Fe2BP3O12 (P63/m); DFT-HSE06; unit cell volume 421.6 Å³; number of atoms in the cell 36
Y2Pd4P3 (No. 119); DFT-r2SCAN; unit cell volume 316.8 Å³; number of atoms in the cell 18
AgPO3 (No. 160); rSCAN; unit cell volume (hexagonal axes, Z = 3) 206.7 Å³
Sr2HfTiO6 (No. 14); DFT-HSE06; unit cell volume 254.2 Å³; number of formula units Z 2; volume per atom 12.71 Å³
ZrI3 (Pmmn); rVV10; unit cell volume 608.5 Å³; number of atoms in the cell 16
ZrHfS3Te (No. 156); r2SCAN+rVV10; unit cell volume 149.5 Å³; number of formula units Z 1
Zr3Ti3Sn2Si (P-62m); PET-OMAD-S (machine-learned potential); unit cell volume (Z = 1) 174.0 Å³
MgGeP2 (No. 8); PET-OMat-S (machine-learned potential); unit cell volume 185.1 Å³; number of formula units Z 2; volume per atom 23.13 Å³
Sr2CuCrO4 (No. 123); DFT-PBEsol (remark: not the ground state); unit cell volume 105.8 Å³; number of atoms in the cell 8
NiV2S4 (No. 227); DFT-PBEsol; unit cell volume 856.8 Å³; number of formula units Z 8
YNb3N6 (No. 8); DFT-r2SCAN; unit cell volume (20 atoms) 284.2 Å³
Ag3Zn3Pb2 (No. 25); DFT-r2SCAN; unit cell volume (8 atoms) 160.9 Å³
BaAlSiH (No. 156); r2SCAN+rVV10; unit cell volume 84.59 Å³; number of formula units Z 1; volume per atom 21.15 Å³
PdInAu2Sn2 (No. 160); HSEsol; unit cell volume (hexagonal axes, 18 atoms) 391.6 Å³; volume per atom 21.76 Å³
ScBS3 (No. 167); DFT (LDA); unit cell volume (hexagonal axes, Z = 6) 544.6 Å³
Mn2Ti3Sn(PO4)6 (No. 146); DFT-HSE06; unit cell volume (hexagonal axes) 1363 Å³; number of formula units Z 3; volume per atom 12.62 Å³
Ag2HgO2 (C2/c); DFT-r2SCAN; unit cell volume (20 atoms) 360.8 Å³
CuCr2S4 (No. 227); DFT-PBE; unit cell volume (Z = 8) 954.4 Å³
Cu8Zn2Ga (No. 71); DFT-r2SCAN; unit cell volume (Z = 2) 279.6 Å³
Hg5S2SeTe2 (No. 119); Stillinger-Weber (force field); unit cell volume (20 atoms) 578.0 Å³
Sr3PtAl3Sn2 (No. 189); DFT-PBEsol; unit cell volume (9 atoms) 219.9 Å³; volume per atom 24.43 Å³
ZrCoCuZn (F-43m); MS-B86bl; unit cell volume 233.3 Å³; number of atoms in the cell 16
TiS (No. 187); r2SCAN+rVV10; unit cell volume (2 atoms) 29.42 Å³
sigma-phase Ta2Al; EAM (force field); unit cell volume 544.3 Å³; number of formula units Z 10